Computed values

| compound | space group | method | result |
|---|---|---|---|
| LiBiO2(OH)2 | #6 | r²SCAN+rVV10 | unit cell volume (Z = 1) 82.80 Å³; volume per atom 10.35 Å³ |
| CeBiNSe2 | #129 | r²SCAN+rVV10 | unit cell volume (Z = 2) 238.8 Å³; volume per atom 23.88 Å³ |
| Rh3Al | I4/mmm | MS-PBEl | unit cell volume (8 atoms) 109.1 Å³; volume per atom 13.64 Å³ |
| wurtzite ZnTe | - | DFT (PBEsol) | unit cell volume (4 atoms) 111.7 Å³ |
| YbPdSb | #216 | DFT (r2SCAN) | unit cell volume (12 atoms) 283.6 Å³; volume per atom 23.63 Å³ |
| TaW5 | #12 | DFT (PBEsol) | unit cell volume (12 atoms) 191.4 Å³ |
| Y3CuO6 | #2 | r²SCAN+U | unit cell volume (Z = 1) 128.8 Å³ |
| Ga3O4 | Pnnm | DFT (r2SCAN) | unit cell volume (28 atoms) 319.5 Å³ |
| NbW2ReSe8 | P3m1 | PBE+D3(BJ) | unit cell volume (Z = 1) 240.4 Å³ |
| RhIn2 | #70 | DFT (r2SCAN) | unit cell volume (Z = 16) 949.4 Å³; volume per atom 19.78 Å³ |
| Co2IrSn | #156 | DFT (r2SCAN) | unit cell volume (Z = 6) 365.0 Å³ |
| Cd4Zn2Te5S | P1 | DFT (PBEsol) | unit cell volume (Z = 1) 361.6 Å³; volume per atom 30.13 Å³ |
| Ba2Bi3SbO8 | #8 | rev-vdW-DF2 | unit cell volume (28 atoms) 560.5 Å³ |
| Mn2NiAuPb2 | R3m | PET-OMat-S (machine-learned potential) | unit cell volume (hexagonal axes) 371.7 Å³; number of formula units Z 3; volume per atom 20.65 Å³ |
| Ba2AuBi | Fm-3m | DFT (r2SCAN) | unit cell volume (16 atoms) 582.6 Å³ |
| Sr4CaZn | #123 | PET-MAD-S 1.6 (machine-learned potential) | unit cell volume (6 atoms) 266.3 Å³ |